First-principles data

| Crystal | Symmetry | Functional | Remark | Result |
|---|---|---|---|---|
| NiNbO3 | P1 | PBE+U | another spin order may be lower | magnetic moment 1.1 μB per formula unit |
| PtNi<sub>4</sub> | #87 | PBEsol | - | total magnetic moment 2.92 μB/formula unit |
| Ti<sub>2</sub>Mn<sub>2</sub>H | #123 | r²SCAN | - | net magnetic moment per formula unit 0.00 μB |
| Cs<sub>2</sub>Pa<sub>2</sub>S<sub>5</sub> | #64 | r²SCAN+rVV10 | - | magnetic moment 2.00 μB per formula unit |
| Cs<sub>2</sub>NiO<sub>3</sub> | #2 | r²SCAN+U | - | magnetic moment 4.00 μB/formula unit |
| Be<sub>32</sub>NiTe<sub>32</sub> | #160 | r²SCAN | - | magnetic moment 0.00 μB/formula unit |
| Ca<sub>3</sub>AsN | #62 | HSE06 | - | total spin moment 0.00 μB/formula unit |
| InSiTe<sub>3</sub> | #162 | r²SCAN+rVV10 | - | net moment per formula unit 0.00 μB |
| CoFe | Pnma | r²SCAN | another spin order may be lower | magnetic moment 4.61 μB per formula unit |
| RuCo3Ni2 | Pmmm | WC | another spin order may be lower | magnetic moment 5.67 μB/formula unit |
| CoNiPt<sub>2</sub> | #2 | HISS | another spin order may be lower | total magnetic moment per formula unit 3.73 μB |
| RbNaTe | P63/mmc | r²SCAN | - | total spin moment per formula unit 0.00 μB |
| Hf<sub>5</sub>Ge<sub>3</sub>B | #193 | PBEsol | - | net magnetic moment 0.00 μB/formula unit |
| NiZrTe | I4/mmm | r²SCAN+rVV10 | - | net magnetic moment 0.00 μB/formula unit |
| Ti<sub>2</sub>Nb<sub>3</sub>Cu<sub>2</sub> | #139 | r²SCAN | - | net moment 0.00 μB/formula unit |
| AgInSeS | Cc | r²SCAN+rVV10 | - | magnetic moment 0.00 μB per formula unit |
| Ta<sub>2</sub>FeZn<sub>3</sub> | #166 | r²SCAN | not the ground state | magnetic moment per formula unit 0.00 μB |
| Rb2DyCuSe3 | #166 | PBEsol | 4f moments left out | total magnetic moment 0.00 μB/formula unit |
| SrNi<sub>2</sub>F<sub>6</sub> | #162 | AK13 | - | magnetic moment 4.00 μB/formula unit |
| LuThSb | #139 | r²SCAN+rVV10 | the magnetic order is undecided | total spin moment per formula unit 0.00 μB |
| LaCr3B4O12 | R32 | PBE+U | - | total spin moment 9.0 μB/formula unit |
| Ni<sub>4</sub>ZnGa<sub>6</sub>Ge<sub>2</sub> | #166 | r²SCAN | - | total spin moment 0.00 μB/formula unit |
| In3CrF6 | R-3 | r²SCAN+U | the magnetic order is undecided | net moment 3.0 μB per formula unit |
| Ni<sub>4</sub>FePt<sub>3</sub> | #139 | PW91 | another spin order may be lower | total spin moment per formula unit 6.68 μB |
| Chevrel phase NaMo<sub>6</sub>S<sub>8</sub> | - | r²SCAN | - | total spin moment 0.00 μB/formula unit |
| Pd<sub>5</sub>ZnI | #123 | r²SCAN | - | magnetic moment 0.00 μB/formula unit |
| Sr<sub>3</sub>Ni<sub>2</sub>O<sub>5</sub>F<sub>2</sub> | #139 | r²SCAN | other calculations of this phase find no net moment | net magnetic moment per formula unit 2.00 μB |
| VNi2 | Cmcm | r²SCAN | other calculations of this phase find no net moment | magnetic moment per formula unit 0.65 μB |
| PdGeS3 | C2/m | r²SCAN+rVV10 | - | net moment 0.00 μB/formula unit |
| CsSrPd<sub>3</sub>Sb<sub>3</sub> | #47 | r²SCAN+rVV10 | - | total magnetic moment per formula unit 0.00 μB |
| Ni<sub>7</sub>Cd | #225 | r²SCAN | another spin order may be lower | net moment per formula unit 4.21 μB |
| Pd4Pt3Cu | C2/m | r²SCAN | - | net magnetic moment 2.2 μB per formula unit |